Calculated properties

C2SiW [R3m, rhombohedral] was studied in r2SCAN, where its conventional cell volume (hexagonal axes, 12 atoms) equals 139.7 Å³.